| Formula | Symmetry | Theory | Result |
|---|---|---|---|
| NbMo | Pm-3m | DFT-LDA | cell volume 31.79 Å³; number of formula units Z 1 |
| Mo2Ir | Cmcm | MACE-MPA-0 (machine-learned potential) | volume of the conventional unit cell 182.2 Å³; number of atoms in the cell 12; volume per atom 15.18 Å³ |
| Tl2MnPdF6 | P4/mmm | HSE06 hybrid DFT | unit cell volume (Z = 1) 159.5 Å³; volume per atom 15.95 Å³ |
| cubic strontium hafnate | Pm-3m | WC | unit-cell volume 69.48 Å³; number of atoms in the cell 5 |
| Cu7Si | Fm-3m | GFN1-xTB (tight binding) | cell volume V (Z = 4) 445.5 Å³ |
| YBi17Sc6O36 | P1 | r2SCANh | conventional cell volume (Z = 1) 954.0 Å³; volume per atom 15.90 Å³ |
| P8TeSe11 | P1 | r2SCAN+D3(BJ) | volume of the conventional unit cell 517.8 Å³; number of formula units Z 1; volume per atom 25.89 Å³ |
| cadmium metastannate | P2_1/m | MACE-MPA-0 (machine-learned potential) | unit cell volume 156.3 Å³; number of formula units Z 2; volume per atom 15.63 Å³ |
| Ta2MoCN2 | Amm2 | SevenNet-l3i5 (machine-learned potential) | unit cell volume (Z = 2) 138.0 Å³ |
| K2LiInP2 | Ibam | r2SCAN+rVV10 | unit cell volume (24 atoms) 594.2 Å³ |
| FeB2O3F2 | P2/c | r2SCAN+U | unit cell volume 154.9 Å³; number of atoms in the cell 16 |
| Sr2CaBr6 | Pnnm | r2SCAN meta-GGA | volume of the conventional unit cell (18 atoms) 655.4 Å³; volume per atom 36.41 Å³ |
| RbLiBe2As2 | P-3m1 | r2SCAN meta-GGA | unit-cell volume 118.1 Å³; number of formula units Z 1 |
| PtAg | P-6m2 | r2SCAN meta-GGA | cell volume (Z = 1) 32.12 Å³ |
| HfTi3C2N2 | I4/mmm | rev-vdW-DF2 | unit cell volume 166.5 Å³; number of formula units Z 2 |
| cadmium tin nitride | R-3m | r2SCAN+rVV10 | unit cell volume (hexagonal axes) 177.5 Å³; number of atoms in the cell 12; volume per atom 14.79 Å³ |
| GaNbCN | P-6m2 | PET-MAD-S 1.6 (machine-learned potential) | unit cell volume (8 atoms) 83.78 Å³; volume per atom 10.47 Å³ |
| K2AuF | R-3m | SevenNet-l3i5 (machine-learned potential) | cell volume V (hexagonal axes) 341.1 Å³; number of formula units Z 3; volume per atom 28.42 Å³ |
| SrCaMg4Al4N8 | P1 | vdW-DF2 | volume of the unit cell (18 atoms) 229.4 Å³; volume per atom 12.75 Å³ |
| La(CN2)Br | P21/m | r2SCAN meta-GGA | cell volume 170.4 Å³; number of atoms in the cell 10 |
| BaInSiH | P3m1 | r2SCAN meta-GGA | unit cell volume (4 atoms) 93.80 Å³ |
| Sn2ZnO3 | P4/nmm | MACE-MPA-0+D3(BJ) (machine-learned potential) | unit cell volume (Z = 2) 204.0 Å³; volume per atom 17.00 Å³ |
| chalcopyrite MgSnAs2 | - | r2SCAN+rVV10 | volume of the conventional unit cell 437.6 Å³; number of atoms in the cell 16 |
| Al5N2As2Sb | R3m | PET-OMAD-S (machine-learned potential) | volume of the unit cell (hexagonal axes) 546.0 Å³; number of formula units Z 3 |